DFT results

Crystal & Symmetry & Functional & Result \\
\hline
Sn$_2$KSb$_2$ & R-3m, no. 166 & r²SCAN & volume of the unit cell (hexagonal axes) 509.4 Å³; number of atoms in the cell 15; volume per atom 33.96 Å³ \\
Ni$_7$Co & Fm-3m, no. 225 & GGA-PBEsol & cell volume 332.5 Å³; number of atoms in the cell 32; volume per atom 10.39 Å³ \\
Co$_3$NiTe$_8$ & R-3m, no. 166 & r2SCAN+rVV10 & cell volume V (hexagonal axes, 36 atoms) 848.5 Å³ \\
wurtzite ZnTe & P6$_3$mc, no. 186 & bond-order (force field) & unit-cell volume (Z = 2) 109.6 Å³ \\
Pb$_3$Rb$_2$Te$_5$ & C2/m, no. 12 & vdW-DF-cx & unit-cell volume (20 atoms) 798.5 Å³ \\
SnGa$_5$Sr$_5$ & P-6m2, no. 187 & GGA-PBEsol & volume of the unit cell (Z = 1) 293.9 Å³ \\
InLi$_2$AgF$_6$ & R3, no. 146 & GGA-PBEsol & conventional cell volume (hexagonal axes) 362.7 Å³; number of atoms in the cell 30; volume per atom 12.09 Å³ \\
In$_4$BP$_3$As$_2$ & R3m, no. 160 & GFN1-xTB (tight binding) & volume of the unit cell (hexagonal axes, 30 atoms) 728.2 Å³ \\
Bi$_2$TaScCl$_2$ & P2/m, no. 10 & rev-vdW-DF2 & unit cell volume 152.6 Å³; number of formula units Z 1 \\
Sn$_7$Ge & I-42m, no. 121 & HISS & unit cell volume 414.9 Å³; number of formula units Z 2; volume per atom 25.93 Å³ \\
Zr$_{10}$AlSi$_6$Sn & P-31m, no. 162 & SevenNet-l3i5 (machine-learned potential) & volume of the conventional unit cell (18 atoms) 340.9 Å³ \\
NiRuMo$_2$ & Pmmm, no. 47 & r²SCAN & unit cell volume 55.18 Å³; number of atoms in the cell 4; volume per atom 13.79 Å³ \\
CaGa2S4 & I4/m & PET-MAD-S 1.6 (machine-learned potential) & unit-cell volume (14 atoms) 332.7 Å³ \\
TiCoGe2Si2 & R3m & GGA-PBEsol & cell volume V (hexagonal axes) 272.3 Å³; number of formula units Z 3; volume per atom 15.13 Å³ \\
VTaY$_2$O$_8$ & I-4m2, no. 119 & OFR2 & volume of the conventional unit cell (Z = 2) 331.7 Å³ \\
Ga$_3$Nb$_5$ & I4/mcm, no. 140 & PBE0 & unit cell volume 534.4 Å³; number of formula units Z 4 \\